Computed values

CrN (chromium(III) nitride) in Pnma by r²SCAN -> cell volume V 64.94 Å³, number of atoms in the cell 8, volume per atom 8.118 Å³
Ir2GeSi in P2_1/c by r²SCAN -> cell volume V 237.6 Å³, number of atoms in the cell 16, volume per atom 14.85 Å³
Ba2SrZnS4 in P2/m by r²SCAN -> cell volume V (Z = 1) 220.7 Å³
Ga3As2Sb in I-4m2 by PET-OMat-S (machine-learned potential) -> cell volume V (12 atoms) 310.0 Å³
Cs2Te in Pnma by r2SCAN+rVV10 -> cell volume V (12 atoms) 583.1 Å³
cubic cadmium monosulfide in F-43m by GGA-PBE -> cell volume V (8 atoms) 208.3 Å³
Ta2W in I4/mmm by LDA+SOC -> cell volume V (Z = 2) 99.55 Å³
BaMn2F6 in P-31m by PET-OMat-S (machine-learned potential) -> cell volume V (Z = 1) 156.9 Å³
Co2SnPb3 in Fmm2 by PET-OMat-S (machine-learned potential) -> cell volume V 498.5 Å³, number of atoms in the cell 24, volume per atom 20.77 Å³
TaMoCo6 in P4/mmm by MACE-MPA-0 (machine-learned potential) -> cell volume V 95.15 Å³, number of formula units Z 1
CoRu2Sb in Fm-3m by r2SCAN-L -> cell volume V (Z = 4) 233.9 Å³
InAl2BP4 in Amm2 by SevenNet-l3i5 (machine-learned potential) -> cell volume V (Z = 2) 307.9 Å³, volume per atom 19.24 Å³
CuPdO2 in Pmna by r2SCAN+U -> cell volume V (Z = 2) 92.80 Å³, volume per atom 11.60 Å³
Mn2Al5 in P6_3/mmc by r²SCAN -> cell volume V 409.9 Å³, number of atoms in the cell 28
NiGe in P213 by LDA -> cell volume V (8 atoms) 98.44 Å³
Li3Nb2Ir3B in R3m by GGA-PBEsol -> cell volume V (hexagonal axes) 347.6 Å³, number of formula units Z 3, volume per atom 12.87 Å³
InAl2P2As in I-4m2 by GFN1-xTB (tight binding) -> cell volume V 274.5 Å³, number of atoms in the cell 12
TaW in Pm-3m by EAM (force field) -> cell volume V 33.55 Å³, number of atoms in the cell 2
KBaSb in F-43m by r2SCAN+rVV10 -> cell volume V 550.3 Å³, number of atoms in the cell 12
Zr4I8BrCl3 in Cm by r2SCAN+D3(BJ) -> cell volume V 1160 Å³, number of formula units Z 2
CdHgZn3Se5 in R3m by Stillinger-Weber (force field) -> cell volume V (hexagonal axes) 740.7 Å³, number of atoms in the cell 30
Ti2Mn2AlGa3 in I4mm by r²SCAN (remark: doubtful) -> cell volume V (16 atoms) 237.2 Å³
Ga3AlSe4 in P63mc by r2SCAN+rVV10 -> cell volume V 394.2 Å³, number of formula units Z 2
FeHf2F11 in Ibam by r2SCAN+U -> cell volume V 748.7 Å³, number of atoms in the cell 56
LiTaO2 in P6_3/mmc by r2SCAN+rVV10 -> cell volume V (Z = 2) 76.80 Å³
In2B2PSb3 in R3m by r²SCAN -> cell volume V (hexagonal axes) 1129 Å³, number of formula units Z 6
Al4PAs3 in R3m by PET-OMAD-S (machine-learned potential) -> cell volume V (hexagonal axes, 24 atoms) 534.2 Å³, volume per atom 22.26 Å³
GaAlPSb in R3m by PW91 -> cell volume V (hexagonal axes) 301.5 Å³, number of formula units Z 3
AlPO4 in P21 by MACE-MPA-0 (machine-learned potential) -> cell volume V 196.4 Å³, number of formula units Z 2
BeCu2PbTe4 in I-4 by r²SCAN -> cell volume V 445.7 Å³, number of atoms in the cell 16
BaSrYFeO6 in F-43m by r²SCAN -> cell volume V (40 atoms) 535.3 Å³
Sr5Nb4O15 in P-3c1 by r2SCAN0 -> cell volume V 628.8 Å³, number of formula units Z 2